Simulation summary

1. Bi10O12(SeO4)3 [C2], electrons in the conduction band: r2SCAN+SOC Seebeck coefficient α for a doping density of 1e+18/cm³ at 900 K -645 μV/K, Seebeck coefficient α for a doping density of 1e+19/cm³ at 900 K -446 μV/K, Seebeck coefficient α for a doping density of 1e+20/cm³ at 900 K -250 μV/K, Seebeck coefficient α for a doping density of 1e+21/cm³ at 900 K -73 μV/K
2. CuSn2As3 [Cc], electrons: r2SCAN+SOC (remark: The undoped crystal's own electrons and holes change the coefficient by 10 μV/K or more up to 10¹⁹ per cm³ at 300 K, up to 10²⁰ at 600 K and up to 10²⁰ at 900 K, and the second set's often at heavier doping and lower temperature too. Those values hang on the overlap, and on giving electrons and holes the same relaxation time. r2SCAN can close a real gap) Seebeck coefficient α for a doping density of 1e+18/cm³ at 900 K -67 μV/K, Seebeck coefficient α for a doping density of 1e+19/cm³ at 900 K -77 μV/K, Seebeck coefficient α for a doping density of 1e+20/cm³ at 900 K -131 μV/K, Seebeck coefficient α for a doping density of 1e+21/cm³ at 900 K -73 μV/K
3. CsHS2O6F2 [C2/c], electrons in the conduction band: r2SCAN+SOC Seebeck coefficient α for a doping density of 1e+18/cm³ at 900 K -565 μV/K, Seebeck coefficient α for a doping density of 1e+19/cm³ at 900 K -368 μV/K, Seebeck coefficient α for a doping density of 1e+20/cm³ at 900 K -181 μV/K
4. LiPrGe [P-62m], hole-type charge carriers: DFT-HSE06 Seebeck coefficient α for a doping density of 1e+18/cm³ at 900 K -32 μV/K, Seebeck coefficient α for a doping density of 1e+19/cm³ at 900 K -25 μV/K, Seebeck coefficient α for a doping density of 1e+21/cm³ at 900 K 123 μV/K
5. WO2(TeO3) [Cc], electrons in the conduction band: HSE06+SOC Seebeck coefficient α for a doping density of 1e+18/cm³ at 900 K -802 μV/K, Seebeck coefficient α for a doping density of 1e+19/cm³ at 900 K -603 μV/K, Seebeck coefficient α for a doping density of 1e+20/cm³ at 900 K -405 μV/K, Seebeck coefficient α for a doping density of 1e+21/cm³ at 900 K -205 μV/K
6. La2AgCuO2S2 [P-4m2], hole-type charge carriers: r2SCAN+SOC Seebeck coefficient α for a doping density of 1e+18/cm³ at 900 K 736 μV/K, Seebeck coefficient α for a doping density of 1e+19/cm³ at 900 K 538 μV/K, Seebeck coefficient α for a doping density of 1e+20/cm³ at 900 K 341 μV/K, Seebeck coefficient α for a doping density of 1e+21/cm³ at 900 K 156 μV/K
7. TeSe3O [P1], hole-type charge carriers: r2SCAN+SOC (remark: The undoped crystal's own electrons and holes change the coefficient by 10 μV/K or more up to 10¹⁸ per cm³ at 900 K, and the second set's often at heavier doping and lower temperature too. Those values hang on the gap, and on giving electrons and holes the same relaxation time. r2SCAN usually makes a gap too narrow. HSE06 gives these bands a gap of 1.97 eV) Seebeck coefficient α for a doping density of 1e+18/cm³ at 900 K 734 μV/K, Seebeck coefficient α for a doping density of 1e+19/cm³ at 900 K 549 μV/K, Seebeck coefficient α for a doping density of 1e+20/cm³ at 900 K 351 μV/K, Seebeck coefficient α for a doping density of 1e+21/cm³ at 900 K 156 μV/K
8. B2 CaO, hole-type charge carriers: r2SCAN+SOC Seebeck coefficient α for a doping density of 1e+18/cm³ at 900 K 773 μV/K, Seebeck coefficient α for a doping density of 1e+19/cm³ at 900 K 575 μV/K, Seebeck coefficient α for a doping density of 1e+20/cm³ at 900 K 379 μV/K, Seebeck coefficient α for a doping density of 1e+21/cm³ at 900 K 202 μV/K
9. YIn3S6 [P21/m], hole-type charge carriers: HSE06+SOC Seebeck coefficient α for a doping density of 1e+18/cm³ at 900 K 707 μV/K, Seebeck coefficient α for a doping density of 1e+19/cm³ at 900 K 508 μV/K, Seebeck coefficient α for a doping density of 1e+20/cm³ at 900 K 310 μV/K, Seebeck coefficient α for a doping density of 1e+21/cm³ at 900 K 116 μV/K
10. CaTiSi2O7 [C2], electrons: HSE06+SOC (remark: The electrons are so heavy that they may hop rather than move in bands, which the calculation assumes) Seebeck coefficient α for a doping density of 1e+18/cm³ at 900 K -903 μV/K, Seebeck coefficient α for a doping density of 1e+19/cm³ at 900 K -704 μV/K, Seebeck coefficient α for a doping density of 1e+20/cm³ at 900 K -506 μV/K, Seebeck coefficient α for a doping density of 1e+21/cm³ at 900 K -310 μV/K
11. ZnWN2 [P63mc], electrons in the conduction band: HSE06+SOC Seebeck coefficient α for a doping density of 1e+18/cm³ at 900 K -113 μV/K, Seebeck coefficient α for a doping density of 1e+19/cm³ at 900 K -252 μV/K, Seebeck coefficient α for a doping density of 1e+20/cm³ at 900 K -282 μV/K, Seebeck coefficient α for a doping density of 1e+21/cm³ at 900 K -121 μV/K
12. Ca2GaNbO6 [C2/m], electrons in the conduction band: r2SCAN+SOC Seebeck coefficient α for a doping density of 1e+18/cm³ at 900 K -804 μV/K, Seebeck coefficient α for a doping density of 1e+19/cm³ at 900 K -606 μV/K, Seebeck coefficient α for a doping density of 1e+20/cm³ at 900 K -409 μV/K, Seebeck coefficient α for a doping density of 1e+21/cm³ at 900 K -222 μV/K
13. BaIrP [P213], electrons in the conduction band: r2SCAN+SOC (remark: The undoped crystal's own electrons and holes change the coefficient by 10 μV/K or more up to 10²¹ per cm³ at 300 K, up to 10²¹ at 600 K and up to 10²¹ at 900 K, and the second set's often at heavier doping and lower temperature too. Those values, of which some even have their sign reversed, hang on the overlap, and on giving electrons and holes the same relaxation time. r2SCAN can close a real gap. HSE06 gives these bands no gap) Seebeck coefficient α for a doping density of 1e+18/cm³ at 900 K 3 μV/K, Seebeck coefficient α for a doping density of 1e+19/cm³ at 900 K 3 μV/K, Seebeck coefficient α for a doping density of 1e+20/cm³ at 900 K 2 μV/K, Seebeck coefficient α for a doping density of 1e+21/cm³ at 900 K -3 μV/K